First-principles data

Q: What does r2SCAN+rVV10 give for Sn₂InTe₃ [P-3m1]?
A: The net magnetic moment μ is 0.00 μ_B/atom.